DFT results

ScxY1−xN (x = 0.492) in Fm-3m, chemically disordered alloy by r2SCAN -> mixing enthalpy 66.1 meV atom⁻¹, alloy interaction parameter 0.529 eV per shared site, ρ_calc 5.16 g/cm³, deviation from Vegard's law, (V − V_Vegard)/V_Vegard 0.8 %
Cu2SCl in I-42d by r2SCAN -> smallest principal plasma frequency ħω_p 2.19 eV, ratio of the second-largest to the largest principal plasma energy 0.65, solar absorptivity of a planar surface 62 %, T_vis (daylight, 200 nm thick film) 7 %, plasmonic figure of merit −ε′/ε″ at 555 nm 0.00, spectral reflectance at 555 nm 16 %
CaLaRu2Sn2 in P4mm by r2SCAN-L -> V/N 24.6 Å³ per atom
Ba2NiIrO6 in P3m1, neutral point defect Vac_O, under oxygen-rich conditions by r2SCAN+U -> formation energy 0.88 eV
MgCuP in P4/nmm by PBEsol (remark: without LO-TO splitting) -> highest phonon wavenumber at q = 0 (without LO–TO splitting) 344 1/cm
Y6MgFe2 in Immm by r2SCAN -> resistivity × MFP, worst axis 42.1 ×10⁻¹⁶ Ω m², transport spin polarisation 11 %
Ni2V2O7 in P21/c by r2SCAN -> compression modulus 120 GPa
Na2AgAlAs2 in Ibam by HSE06 -> V/N 21.3 Å³ per atom